First-principles data

formula	method	remark	result
crystalline Ta3NbC4 on amorphous ZrO2	r2SCAN meta-GGA	a learned potential made the glass	workfunction of the detached gate metal 3.544 eV; work of separation with slabs frozen at the interface geometry 2.287 J/m^2
interface between crystalline Ti3TaC4 and amorphous ZrO2	r2SCAN meta-GGA	a learned potential made the glass	workfunction of the detached gate metal 3.812 eV; work of separation with slabs frozen at the interface geometry 1.788 J/m^2
interface between Au3Ta and amorphous HfSiO4	r2SCAN meta-GGA	a learned potential made the glass	workfunction of the detached gate metal 4.647 eV; work of separation with slabs frozen at the interface geometry 0.361 J/m^2
Al3Ni on amorphous ZrO2	r2SCAN meta-GGA	a learned potential made the glass	workfunction of the detached gate metal 4.130 eV; work of separation with slabs frozen at the interface geometry 1.828 J/m^2
interface between Y3Mo and amorphous HfO2	r2SCAN meta-GGA	a learned potential made the glass	workfunction of the detached gate metal 2.999 eV
AlSn on amorphous HfO2	r2SCAN meta-GGA	a learned potential made the glass	workfunction of the detached gate metal 4.161 eV; work of separation with slabs frozen at the interface geometry 1.381 J/m^2